DFT results

r2SCAN meta-GGA run on SrAl2Sn2 [I4/mmm] finished: energy above the hull (EAH) = 93 meV per atom, cohesive energy (E_coh) = 3.37 eV per atom, density of states at the Fermi level = 0.33 per eV per atom, unrenormalised electronic heat capacity coefficient = 3.85 mJ/(mol K²), ρ = 4.76 g/cm³, DFT+SOC formation energy = -0.270 eV per atom
r2SCAN meta-GGA run on Hf3Co intermetallic [Imm2] finished: energy above the hull (EAH) = 116 meV per atom, cohesive energy (E_coh) = 6.04 eV per atom, density of states at the Fermi level = 0.80 per eV per atom, unrenormalised electronic heat capacity coefficient = 7.52 mJ/(mol K²), ρ = 12.82 g/cm³, DFT+SOC formation energy = -0.095 eV per atom
r2SCAN meta-GGA run on La3CuAu intermetallic [Cmcm] finished: energy above the hull (EAH) = 64 meV per atom, cohesive energy (E_coh) = 4.20 eV per atom, density of states at the Fermi level = 0.86 per eV per atom, unrenormalised electronic heat capacity coefficient = 10.15 mJ/(mol K²), ρ = 7.92 g/cm³, DFT+SOC formation energy = -0.391 eV per atom
r2SCAN meta-GGA run on La5Ir3 intermetallic [P4/ncc] finished: energy above the hull (EAH) = 0.0 meV per atom, cohesive energy (E_coh) = 5.86 eV per atom, density of states at the Fermi level = 0.82 per eV per atom, unrenormalised electronic heat capacity coefficient = 15.52 mJ/(mol K²), ρ = 9.72 g/cm³, DFT+SOC formation energy = -0.710 eV per atom
r2SCAN meta-GGA run on magnesium tin silicide Mg8Sn2Si [C2/m] finished: energy above the hull (EAH) = 146 meV per atom, cohesive energy (E_coh) = 2.31 eV per atom, density of states at the Fermi level = 0.29 per eV per atom, unrenormalised electronic heat capacity coefficient = 7.5 mJ/(mol K²), ρ = 3.02 g/cm³, DFT+SOC formation energy = -0.052 eV per atom
r2SCAN meta-GGA run on La6ScZn5 intermetallic [Cmmm] finished: energy above the hull (EAH) = 58 meV per atom, cohesive energy (E_coh) = 3.15 eV per atom, density of states at the Fermi level = 0.88 per eV per atom, unrenormalised electronic heat capacity coefficient = 24.8 mJ/(mol K²), ρ = 6.17 g/cm³
r2SCAN meta-GGA run on hafnium iron antimonide HfFeSb [F-43m] finished: energy above the hull (EAH) = 82 meV per atom, cohesive energy (E_coh) = 4.86 eV per atom, density of states at the Fermi level = 0.39 per eV per atom, unrenormalised electronic heat capacity coefficient = 2.76 mJ/(mol K²), ρ = 10.3 g/cm³, DFT+SOC formation energy = -0.331 eV per atom
r2SCAN meta-GGA run on Sc2AlGe2 [C2/m] finished: energy above the hull (EAH) = 58 meV per atom, cohesive energy (E_coh) = 4.56 eV per atom, density of states at the Fermi level = 0.33 per eV per atom, unrenormalised electronic heat capacity coefficient = 3.90 mJ/(mol K²), ρ = 4.73 g/cm³
r²SCAN+rVV10 run on La6As5F [C2/m] finished: energy above the hull (EAH) = 41 meV per atom, cohesive energy (E_coh) = 5.46 eV per atom, density of states at the Fermi level = 0.32 per eV per atom, unrenormalised electronic heat capacity coefficient = 9.0 mJ/(mol K²), ρ = 6.09 g/cm³
r2SCAN meta-GGA run on Nb5W2 intermetallic [I4/mmm] finished: energy above the hull (EAH) = 19 meV per atom, cohesive energy (E_coh) = 6.89 eV per atom, density of states at the Fermi level = 0.97 per eV per atom, unrenormalised electronic heat capacity coefficient = 16.10 mJ/(mol K²), ρ = 11.42 g/cm³, DFT+SOC formation energy = -0.008 eV per atom
r²SCAN+rVV10 run on CaMn8S16 [P-3m1] finished: energy above the hull (EAH) = 34 meV per atom, cohesive energy (E_coh) = 4.09 eV per atom, density of states at the Fermi level = 0.26 per eV per atom, unrenormalised electronic heat capacity coefficient = 15.5 mJ/(mol K²), ρ = 3.42 g/cm³
r2SCAN meta-GGA run on V5Ru6In intermetallic [Immm] finished: energy above the hull (EAH) = 44 meV per atom, cohesive energy (E_coh) = 5.57 eV per atom, density of states at the Fermi level = 0.85 per eV per atom, unrenormalised electronic heat capacity coefficient = 24.0 mJ/(mol K²), ρ = 9.69 g/cm³